Ag2Al (P4/nmm); WC; theoretical electronic band gap 0.00 eV